Simulation summary

- rhombohedral Ag3Fe3MnO8 in R-3m: PBE+U (remark: another spin order may be lower) total magnetic moment per formula unit 12.0 μB
- rhombohedral RhPdCu2ZnAl3 in R3m: r²SCAN total magnetic moment per formula unit 0.00 μB
- triclinic Au3Te6Se4 in P-1: r2SCAN+rVV10 total magnetic moment per formula unit 0.00 μB
- rhombohedral Ag3Mn3VSe8 in R-3m: r²SCAN total magnetic moment per formula unit 13.00 μB
- monoclinic NbSn2Bi in C2/m: r2SCAN+rVV10 total magnetic moment per formula unit 0.00 μB
- trigonal Li2Cr2O7 (lithium bichromate) in P-31m: r²SCAN total magnetic moment per formula unit 0.00 μB
- triclinic Cu2InAlSe3S in P1: r²SCAN total magnetic moment per formula unit 0.00 μB
- tetragonal MnFe7N2 in I4/mmm: HSE (remark: not the ground state) total magnetic moment per formula unit 23.54 μB